Simulation summary

crystal & space group & method & remark & result \\
\hline
HoRh$_3$B$_2$ & P6/mmm & DFT (r2SCAN) & - & unit-cell volume 77.88 Å³; number of atoms in the cell 6 \\
Al$_5$P$_4$As & Imm2 & DFT (r2SCAN) & - & unit-cell volume 418.7 Å³; number of formula units Z 2; volume per atom 20.93 Å³ \\
TiNbMoCo & F-43m & DFT (r2SCAN) & - & unit-cell volume (16 atoms) 240.0 Å³ \\
K2PdBi2 & Cmcm & DFT (PBE) & - & unit-cell volume 767.2 Å³; number of formula units Z 4; volume per atom 38.36 Å³ \\
Al2PSb & R3m & DFT (r2SCAN) & - & unit-cell volume (hexagonal axes) 297.0 Å³; number of atoms in the cell 12 \\
C$_{21}$H$_{14}$O$_5$ & P-1 & r2SCAN+rVV10 & - & unit-cell volume 718.4 Å³; number of atoms in the cell 80; volume per atom 8.980 Å³ \\
Cs$_3$RbTe$_2$ & P-4m2 & optPBE-vdW & - & unit-cell volume 349.3 Å³; number of formula units Z 1; volume per atom 58.21 Å³ \\
NaIrSeS & Cm & r2SCAN+SOC & - & unit-cell volume 153.3 Å³; number of formula units Z 2 \\
SrC$_2$N$_2$Se$_2$ & C2/c & DFT (PBEsol) & - & unit-cell volume 562.3 Å³; number of atoms in the cell 28; volume per atom 20.08 Å³ \\
CeCdI6 & P-31m & r2SCAN+rVV10 & - & unit-cell volume (Z = 1) 331.0 Å³; volume per atom 41.38 Å³ \\
InSn & Fddd & MACE-MPA-0 (machine-learned potential) & doubtful: it relaxed to a cell whose proportions differ from the given one's by over 8% & unit-cell volume (Z = 8) 440.0 Å³; volume per atom 27.50 Å³ \\
CoGe$_2$ & Fm-3m & DFT (r2SCAN) & - & unit-cell volume 175.7 Å³; number of atoms in the cell 12 \\
HfSn2N4 & P21/m & DFT (PBEsol) & - & unit-cell volume 229.7 Å³; number of atoms in the cell 14 \\
Pb$_2$Si$_2$CGe$_3$ & Pm & DFT (r2SCAN) & - & unit-cell volume (8 atoms) 182.1 Å³; volume per atom 22.76 Å³ \\
MgZn$_2$Se$_3$ & Cc & r2SCAN+rVV10 & - & unit-cell volume (24 atoms) 566.4 Å³ \\
GeSi8C & R3m & DFT (PBEsol) & - & unit-cell volume (hexagonal axes) 548.9 Å³; number of atoms in the cell 30 \\
NpSe3 & P21/m & rVV10 & - & unit-cell volume (Z = 2) 221.2 Å³ \\
Y$_3$Co$_7$Ni$_2$ & R3m & DFT (r2SCAN) & - & unit-cell volume (hexagonal axes, 36 atoms) 521.6 Å³ \\
CaAu$_2$GaGe & P4/nmm & DFT (r2SCAN) & - & unit-cell volume 202.6 Å³; number of atoms in the cell 10 \\
Pb$_6$Se$_3$TeS$_2$ & C2/m & DFT (r2SCAN) & - & unit-cell volume (24 atoms) 706.3 Å³; volume per atom 29.43 Å³ \\
InGaAsSb & Pmm2 & DFT (LDA) & - & unit-cell volume (8 atoms) 224.2 Å³ \\
FePd$_2$Se$_2$ & Ibam & DFT (PBEsol) & - & unit-cell volume 306.8 Å³; number of atoms in the cell 20 \\
ZnGePAs & P3m1 & PBE+D3 & - & unit-cell volume (4 atoms) 86.71 Å³; volume per atom 21.68 Å³ \\
cubic WO$_3$ & - & DFT (PBE) & - & unit-cell volume 56.07 Å³; number of formula units Z 1; volume per atom 14.02 Å³ \\
GeSi$_2$ & Cm & DFT (PBEsol) & - & unit-cell volume 500.2 Å³; number of formula units Z 8 \\
K$_2$GeBr$_6$ & P4/mnc & DFT (r2SCAN) & - & unit-cell volume (18 atoms) 562.0 Å³ \\
cubic inverse perovskite Ca$_3$GeO & - & DFT (r2SCAN) & - & unit-cell volume (Z = 1) 104.1 Å³ \\
CoBe$_2$ & P-62m & DFT (r2SCAN) & - & unit-cell volume 79.74 Å³; number of atoms in the cell 9 \\
Ag$_3$AuIn$_4$O$_8$ & R-3m & SevenNet-l3i5+D3(BJ) (machine-learned potential) & - & unit-cell volume (hexagonal axes, 48 atoms) 724.5 Å³ \\
NaNbSe$_2$ & P6$_3$/mmc & DFT (PBE) & - & unit-cell volume (Z = 2) 166.1 Å³; volume per atom 20.76 Å³ \\
Ga$_3$PSb$_2$ & F222 & DFT (LDA) & - & unit-cell volume (24 atoms) 597.5 Å³; volume per atom 24.89 Å³ \\
CuP2 & P21/c & DFT (PBE) & - & unit-cell volume (Z = 4) 195.7 Å³ \\